Simulation summary

- hexagonal Zr6AlSn2 (P-62m, #189): r2SCAN meta-GGA (remark: metallic, and in good metals electrons carry most of the heat) bulk over shear modulus 1.87, longitudinal sound speed 5.32 km/s, transverse sound speed 2.98 km/s, mean sound speed 3.31 km/s, Debye temperature 349 K, minimum lattice thermal conductivity 0.79 W/(m K)
- WSTe on GeBi2Te4: HSE06 with r²SCAN's spin-orbit shift (remark: unreliable, as it has next to no gap) theoretical upper sheet's gap 1.65 eV
- tetragonal ordered LiCl0.5Br0.5 (P-4m2, #115): r2SCAN meta-GGA theoretical smallest direct gap 5.865 eV
- Ti0.75Zn0.25NiSb (F-43m, #216), random alloy: r2SCAN meta-GGA mean sizes of spin moments in atomic spheres (Ti) 0.16 μB
- tetragonal Mn4CoIr3 (I4/mmm, #139): PBEsol+DMFT largest lasting moment of a d shell in the paramagnet 3.411 μB, largest instantaneous moment of a d shell 3.611 μB
- orthorhombic LaNi2Ga3 (Cmcm, #63): r2SCAN meta-GGA mean Bader charge (La) 1.37 e, mean Bader charge (Ni) -0.48 e, mean Bader charge (Ga) -0.13 e
- triclinic Sn2GeTeSe3 (P1, #1), P1 ordering, 42% unlike pairs: HSE06 hybrid DFT theoretical band gap 0.00 eV
- tetragonal TaRu2Pt (P4/mmm, #123): r2SCAN meta-GGA elastic constant (C11) 486 GPa, elastic constant (C12) 194 GPa, elastic constant (C13) 233 GPa, elastic constant (C33) 437 GPa, elastic constant (C44) 230 GPa, elastic constant (C66) 207 GPa
- orthorhombic Zn2Ga8Al3 (Cmmm, #65): r2SCAN meta-GGA unscreened plasma energy of free electrons 7.73 eV, least unscreened plasma energy over polarisations 7.50 eV, lowest plasmon 13.85 eV, plasmonic quality −ε1/ε2 at 633 nm 1.5, sunlight absorbed by an opaque piece 15 %, daylight through a 10 nm film 10 %
- rhombohedral MnFe2Ni (R-3m, #166): r2SCAN meta-GGA lowest optical phonon at the zone centre (negative if imaginary) 98.40 cm⁻¹
- monoclinic Pd4Pt3Cu2 (C2/m, #12): r2SCAN meta-GGA elastic constant (C11) 261 GPa, elastic constant (C12) 184 GPa, elastic constant (C13) 187 GPa, elastic constant (C22) 259 GPa, elastic constant (C23) 182 GPa, elastic constant (C33) 257 GPa
- CH4N2O (P21212), at 0.5 GPa: r²SCAN+D3(BJ) mean electron mass 1.85 electron masses